Computed values

ScAlN2 in P4/nmm, at 4.5 GPa by HSE06 => computed E_g 1.24 eV
VNbSr₂O₆ in I4/m by r2SCAN+U => first-order pressure coefficient of the electronic gap -15.8 meV/GPa, computed derivative of the band gap with respect to ln V 2.70 eV, computed hydrostatic deformation potential of the lowest direct gap (dE/d ln V) 2.05 eV, d ln μ/d ln V of the magnetic moment μ 0.37, B 170 GPa
Hf4NbSn3 in I4/mcm by r2SCAN => density 11.40 g/cm³, E_compound − E_competing phases 12 meV/atom, crystal binding energy relative to isolated atoms 5.60 eV per atom, N(E_F) 0.66 per eV per atom
Ba3FeSbO7 in I4mm, at 300 K by r2SCAN+U => cubic anharmonic force as a percentage of the harmonic force at classical thermal displacements 16, percentage of the inverse lifetime of heat-carrying phonons due to four-phonon collisions 7, coherence contribution to lattice thermal conductivity in percent 7
SnHgAg₂Te₂S₂ in Fmm2 by r2SCAN+SOC (remark: The undoped crystal's own electrons and holes change the coefficient by 10 μV/K or more up to 10¹⁹ per cm³ at 300 K, up to 10²⁰ at 600 K and up to 10²⁰ at 900 K, and the second set's often at heavier doping and lower temperature too. Those values, of which some even have their sign reversed, hang on the overlap, and on giving electrons and holes the same relaxation time. r2SCAN can close a real gap. HSE06 gives these bands a gap of 0.29 eV) => Seebeck coefficient S_c of the undoped material at 300 K -85 μV K⁻¹, Seebeck coefficient S_c of the undoped material at 600 K -115 μV K⁻¹, Seebeck coefficient S_c of the undoped material at 900 K -131 μV K⁻¹
Cu2Ag in P4/nmm by PBEsol => ΔH_f 0.18 eV per atom
Cd₂P₃I in C2/c by HSE06+SOC => undoped electrical conductivity over relaxation time along the best-conducting direction at 900 K 0.00016 ×10¹⁸ per Ω m s, second-highest principal conductivity over scattering time at 900 K without doping 0.00012 ×10¹⁸ per Ω m s, smallest eigenvalue of the σ/τ tensor at zero doping and 900 K 8.5e-05 ×10¹⁸ per Ω m s
MgAgI3 in R-3 by r2SCAN+D3(BJ) => lowest optical phonon frequency at Γ (imaginary shown as negative) 22.26 1/cm, average high-frequency dielectric constant 4.411, mean long-wavelength refractive index 2.100, birefringence n_∥ − n_⊥ relative to the optic axis -0.193
Ag4Au5 in I4/mmm by r2SCAN => real permittivity ε′ at 633 nm -15, imaginary permittivity ε″ at 633 nm 2.4
ZrAg₃Br₂Cl₆ in C2/m by r2SCAN+rVV10 => intraband plasma frequency 1.27 eV, Fermi-surface rms average of v_F 1.62 ×10⁵ m/s, electrical resistivity times electron MFP 52.0 ×10⁻¹⁶ Ω m², lowest Drude plasma frequency 0.99 eV, ħω_p (max) 1.65 eV, ρλ product along the best axis 32.8 ×10⁻¹⁶ Ω m²
(NH4)2SO3·H2O in P21/c by r2SCAN+rVV10 => energy above the ground-state hull 32 meV/atom, crystal binding energy relative to isolated atoms 3.62 eV per atom, density 1.47 g/cm³; vs measured: density 1.41 g/cm³ (listed as specific gravity)
Cu₃Ni₄Fe in I4/mmm by r2SCAN => volume 11.0 Å³/atom
F-43m SiC(110) on Fm-3m LuN(100) by r2SCAN+rVV10 with HSE06 band edges => valence band offset of SiC with respect to LuN -0.66 eV, conduction band offset of SiC with respect to LuN 0.50 eV
Y4Zn3Sn in R-3m by r2SCAN => real permittivity ε′ at 633 nm 1.3, imaginary permittivity ε″ at 633 nm 25
BiCaF₅ in P2₁/c by r2SCAN => average QTAIM atomic volume of Ca 11.6 Å3, average QTAIM atomic volume of Bi 18.1 Å3, average QTAIM atomic volume of F 14.8 Å3
Ga₄RuNi₂La in R3̄m by r2SCAN => minimum nickel–gallium bond distance d_min 2.47 Å, minimum ruthenium–gallium bond distance d_min 2.54 Å, minimum lanthanum–gallium bond distance d_min 3.11 Å
ordered GaP₀.₂Sb₀.₈ in I4̄ by PET-OMat-S+D3(BJ) (machine-learned potential) => G_H 32.48 GPa, VRH Young's modulus 81.47 GPa, elastic stiffness c11 91.30 GPa, elastic stiffness c12 33.31 GPa, elastic stiffness c13 40.81 GPa, elastic stiffness c33 84.94 GPa
Ti₂SrBa₂O₇ in I4mm by HSE06 => computed minimum vertical gap between the valence and conduction bands 3.49 eV
fluorite-type MgF2 in Fm-3m by PET-OMAD-S (machine-learned potential) => G_H 35.96 GPa, VRH Young's modulus 97.45 GPa, elastic stiffness c11 274.9 GPa, elastic stiffness c12 30.40 GPa, elastic stiffness c44 10.58 GPa, Voigt-Reuss-Hill Poisson ratio ν_VRH 0.355; vs measured: MgF2 (P42/mnm): Young's modulus 138 GPa (298 K), Poisson's ratio 0.269; MgF2 (tetragonal, P42/mnm): shear modulus 54.66 GPa
InCo₄Ti in F4̄3m by r2SCAN => unscreened plasma energy of the conduction electrons 3.45 eV, lowest volume plasmon energy E_p 14.76 eV, plasmonic figure of merit −ε′/ε″ at 633 nm 0.19, total solar absorptance of an opaque surface 37 %, luminous transmittance T_lum for a 10 nm thin film 19 %, absorptive part ε_2 of the interband dielectric function averaged from 800 to 2500 nm 49
Ga₂V₅C₃ in R3̄m by isotropic Eliashberg theory in r2SCAN => superconducting critical temperature T_c (isotropic Migdal–Eliashberg, r2SCAN, with any spin–orbit coupling correction) 0.0 K
C40 VSi₂, (101̄0) surface plane, half a layer of V termination above 2 Si by r2SCAN => electron work function 3.96 eV; vs measured: VSi2 (P6222): work function 3.2 eV (298 K)
LaRbSe₂ in P6₃/mmc by r2SCAN+rVV10 => electron eff. mass (ab plane) 0.70 m₀, effective mass of electrons along the crystallographic c axis 0.68 m₀
Pd8As2S in C2/m by r2SCAN => color coordinate L* 75, a* value 1, b* (CIELAB color) -1, chroma C* 1
La4N2S3 in C2/c, +3% uniaxial strain along [010] by PBEsol => static dielectric constant 21.0
ordered W₀.₂₅Mo₀.₇₅ in Fm3̄m by r2SCAN => volume 15.7 Å³/atom
Mo₆La₂S₉ in P1̄ by HSE06 => computed E_g 1.75 eV
AgMn4AsTe3 in Pmm2 by r2SCAN+rVV10 => magnetic moment per atom 0.00 Bohr magnetons per atom
AuAgRh₂Hf₈ in I4/mmm by r2SCAN => volume 19.5 Å³/atom
beta-TiAl₂O₅ in Cmcm by r2SCAN => lattice contribution to the thermal conductivity at 300 K, maximized over direction (Boltzmann equation, r2SCAN functional) 13.25 W/m·K
FeCsPO₄ in P2₁ by r2SCAN+U => Cs 5p PDOS per atom integrated over occupied states 6.0, normalized first moment of the occupied Cs 5p projected density of states about the VBM -8.06 eV, Fe 3d PDOS per atom integrated over occupied states 6.2, normalized first moment of the occupied Fe 3d projected density of states about the VBM -3.43 eV, P 3p PDOS per atom integrated over occupied states 1.1, normalized first moment of the occupied P 3p projected density of states about the VBM -6.59 eV
Ir5ZnIn2B2 in P4/mbm, neutral In vacancy, In-rich by r2SCAN => ΔE_f without atomic relaxation 0.95 eV, total magnetic moment change ΔM 0.0 μB